crystal & symmetry & system & theory & remark & result \\
\hline
tetragonal EuZn$_{3}$In & I4mm, No. 107 & - & SevenNet-l3i5 (machine-learned potential) & - & softest optical mode frequency at q = 0 (negative if unstable) -30.38 cm^-1 \\
cubic TaRhCu$_{4}$ & F$\bar{4}$3m, No. 216 & - & PBEsol & - & softest optical mode frequency at q = 0 (negative if unstable) 98.74 cm^-1; electron-phonon coupling parameter 0.139; electron MFP at room temperature 14.99 nm \\
rhombohedral Ca$_{2}$Zn$_{3}$S$_{5}$ & R3m, No. 160 & - & PET-MAD-S 1.6 (machine-learned potential) & - & softest optical mode frequency at q = 0 (negative if unstable) -25.04 cm^-1 \\
tetragonal CaLa$_{2}$GeN & P4/mmm, No. 123 & - & PBEsol & - & softest optical mode frequency at q = 0 (negative if unstable) 69.62 cm^-1 \\
ScPtP & P-6m2 & - & r²SCAN & - & softest optical mode frequency at q = 0 (negative if unstable) 53.26 cm^-1 \\
tetragonal ZrSb$_{2}$ & I4/mcm, No. 140 & - & HSEsol & - & softest optical mode frequency at q = 0 (negative if unstable) 54.52 cm^-1 \\
orthorhombic Li$_{3}$TaSe$_{2}$Te$_{2}$ & Cmm2, No. 35 & uniaxial strain ε = +0.75% along [010] & r²SCAN & - & softest optical mode frequency at q = 0 (negative if unstable) 40.69 cm^-1; one-third of the trace of the high-frequency dielectric tensor 3.636; polarization-averaged long-wavelength refractive index 1.907 \\
MnTe & P63mc & on the lattice of CdTe & PET-OMat-S (machine-learned potential) & - & softest optical mode frequency at q = 0 (negative if unstable) 38.73 cm^-1 \\
triclinic ordered Sn$_{0.25}$Ge$_{0.75}$O & P1, No. 1 & - & LDA & - & softest optical mode frequency at q = 0 (negative if unstable) 93.33 cm^-1 \\
tetragonal ZrAgSn & I4mm, No. 107 & - & PBEsol & - & softest optical mode frequency at q = 0 (negative if unstable) 88.10 cm^-1 \\
Eu4Pt & P2/m & - & PET-OMat-S (machine-learned potential) & - & softest optical mode frequency at q = 0 (negative if unstable) 33.59 cm^-1 \\
rhombohedral Na$_{2}$SrSnCl$_{6}$ & R3, No. 146 & - & PET-OMAD-S (machine-learned potential) & - & softest optical mode frequency at q = 0 (negative if unstable) 62.52 cm^-1 \\
CO$_{2}$-I & - & at 6 gigapascals & rVV10 & - & softest optical mode frequency at q = 0 (negative if unstable) 113.3 cm^-1 \\
cubic Cs$_{6}$OTe$_{2}$ & Fm$\bar{3}$m, No. 225 & - & PBEsol & - & softest optical mode frequency at q = 0 (negative if unstable) 21.44 cm^-1; one-third of the trace of the high-frequency dielectric tensor 4.748; polarization-averaged long-wavelength refractive index 2.179; optical birefringence (extraordinary minus ordinary) 0.000 \\
cubic ordered In$_{0.75}$Al$_{0.25}$Bi & P$\bar{4}$3m, No. 215 & - & PBEsol & metallic, and in good metals electrons carry most of the heat; the lattice part leaves out scattering by electrons, so may be too high & softest optical mode frequency at q = 0 (negative if unstable) 18.34 cm^-1; isotropic average of the lattice thermal conductivity tensor at room temperature 4.061 W/m·K; Tr(κ$_{L}$)/3 at room temperature with zero isotopic mass variance 4.062 W/m·K \\
LaRhGe & P-6m2 & - & PET-OMat-S (machine-learned potential) & - & softest optical mode frequency at q = 0 (negative if unstable) 45.23 cm^-1 \\